Calculated properties

With DFT-r2SCAN, we obtain for rhombohedral Sr2Au6AlSi (#166) an EFG V_zz (Sr) of -1.33 ×10²¹ V/m², an EFG asymmetry parameter η at the Sr site of 0.00, a Sr quadrupolar coupling magnitude of 9.82 MHz, a highest pure quadrupole resonance frequency of strontium of 1.64 MHz, an EFG V_zz (Al) of -2.28 ×10²¹ V/m² and an EFG asymmetry parameter η at the Al site of 0.00.